DFT results

Au<sub>5</sub>Ba<sub>2</sub>In<sub>3</sub> (Ibam) by r2SCAN → mean Bader atomic volume of barium 26.9 Å3, mean Bader atomic volume of gold 28.0 Å3, mean Bader atomic volume of indium 21.4 Å3
cubic vacancy-ordered double perovskite rubidium hexaiodotellurate by r²SCAN+rVV10 → mean Bader atomic volume of rubidium 32.6 Å3, mean Bader atomic volume of tellurium 22.5 Å3, mean Bader atomic volume of iodine 50.1 Å3
Sr4Pd (I4/mmm) by r²SCAN+rVV10 → mean Bader atomic volume of strontium 41.3 Å3, mean Bader atomic volume of palladium 61.0 Å3
O<sub>10</sub>Sr<sub>4</sub>Zr<sub>3</sub> (Pbca) by r2SCAN → mean Bader atomic volume of strontium 16.9 Å3, mean Bader atomic volume of zirconium 9.9 Å3, mean Bader atomic volume of oxygen 15.0 Å3
hollandite-type KO<sub>8</sub>Ru<sub>4</sub> by r2SCAN → mean Bader atomic volume of potassium 18.3 Å3, mean Bader atomic volume of ruthenium 11.1 Å3, mean Bader atomic volume of oxygen 11.4 Å3
BaNp<sub>3</sub>O<sub>12</sub>Tl<sub>2</sub> (C2/m) by r²SCAN+U → mean Bader atomic volume of thallium 33.0 Å3, mean Bader atomic volume of barium 22.9 Å3, mean Bader atomic volume of neptunium 13.7 Å3, mean Bader atomic volume of oxygen 15.9 Å3
SiTiV (Pnma) by r2SCAN → mean Bader atomic volume of titanium 10.7 Å3, mean Bader atomic volume of vanadium 12.1 Å3, mean Bader atomic volume of silicon 20.0 Å3
DySbZr (I4/mmm) by r²SCAN+rVV10 → mean Bader atomic volume of dysprosium 19.3 Å3, mean Bader atomic volume of zirconium 20.1 Å3, mean Bader atomic volume of antimony 35.3 Å3
NiPd<sub>2</sub>Pt (P4/mmm) by r2SCAN → mean Bader atomic volume of nickel 10.5 Å3, mean Bader atomic volume of palladium 14.5 Å3, mean Bader atomic volume of platinum 16.5 Å3
BaBiO2(NO3) (Cm) by r2SCAN → mean Bader atomic volume of barium 24.5 Å3, mean Bader atomic volume of bismuth 24.1 Å3, mean Bader atomic volume of nitrogen 5.9 Å3, mean Bader atomic volume of oxygen 15.5 Å3
Ag<sub>3</sub>La<sub>4</sub>Ni (Pmm2) by r2SCAN → mean Bader atomic volume of lanthanum 26.2 Å3, mean Bader atomic volume of nickel 24.2 Å3, mean Bader atomic volume of silver 29.9 Å3
Hf<sub>3</sub>Pd<sub>2</sub>Zn (P4mm) by r2SCAN → mean Bader atomic volume of hafnium 16.6 Å3, mean Bader atomic volume of palladium 21.0 Å3, mean Bader atomic volume of zinc 15.2 Å3
GeIrMg (Pnma) by r2SCAN → mean Bader atomic volume of magnesium 5.8 Å3, mean Bader atomic volume of iridium 25.7 Å3, mean Bader atomic volume of germanium 17.5 Å3
AlCrGeO6 (P42nm) by r²SCAN+U → mean Bader atomic volume of aluminum 3.1 Å3, mean Bader atomic volume of chromium 6.3 Å3, mean Bader atomic volume of germanium 6.0 Å3, mean Bader atomic volume of oxygen 11.2 Å3
FO<sub>4</sub>RhS (P-1) by r2SCAN → mean Bader atomic volume of rhodium 11.9 Å3, mean Bader atomic volume of sulfur 3.4 Å3, mean Bader atomic volume of oxygen 13.6 Å3, mean Bader atomic volume of fluorine 12.2 Å3
HfSn<sub>2</sub>Zr<sub>2</sub> (P4/mbm) by r2SCAN → mean Bader atomic volume of hafnium 21.1 Å3, mean Bader atomic volume of zirconium 17.5 Å3, mean Bader atomic volume of tin 28.3 Å3